When Ho2Zr2O7 pyrochlore is calculated with r2SCAN (remark: 4f moments left out), the net magnetic moment is 0.00 μB/atom.

We ran r2SCAN on Na3AsS4 (I-43m) and found that its net magnetic moment is 0.00 μB/atom.

We ran r2SCAN on the tungsten iron cobalt boride W4FeCoB4 (No. 128) and found that its net magnetic moment is 0.00 μB/atom.

We ran r2SCAN+rVV10 on Bi3O2Se3 (No. 139) and found that its net magnetic moment is 0.00 μB/atom.

We ran r2SCAN on the iron indium chromium sulfide Fe2In2Cr7S16 (No. 6) and found that its net magnetic moment is 0.44 μB/atom.

When NbAsP (C2/m) is calculated with r2SCAN, the net magnetic moment is 0.00 μB/atom.

When the lithium vanadium nitride LiVN2 (No. 122) is calculated with r2SCAN+rVV10, the net magnetic moment is 0.00 μB/atom.

We ran r2SCAN+rVV10 on Li2CaHg intermetallic (No. 225) and found that its net magnetic moment is 0.00 μB/atom.

When Y2Ni2Al (Immm) is calculated with r2SCAN, the net magnetic moment is 0.00 μB/atom.

We ran r2SCAN on the yttrium zinc tin hydride YZnSnH (No. 156) and found that its net magnetic moment is 0.00 μB/atom.

When PdPtTeO6 (No. 149) is calculated with r2SCAN, the net magnetic moment is 0.00 μB/atom.

When LaPS4 (Pnna) is calculated with r2SCAN+rVV10, the net magnetic moment is 0.00 μB/atom.

We ran r2SCAN on the rubidium tantalum tungsten oxide RbTaWO6 (No. 74) and found that its net magnetic moment is 0.00 μB/atom.

When claudetite II (As2O3) (No. 14) is calculated with r2SCAN, the net magnetic moment is 0.00 μB/atom.

We ran optB86b-vdW on Ba3Lu2O5Cl2 (No. 139) and found that its net magnetic moment is 0.00 μB/atom.

We ran r2SCAN on double perovskite Ba2CaTeO6 and found that its net magnetic moment is 0.00 μB/atom.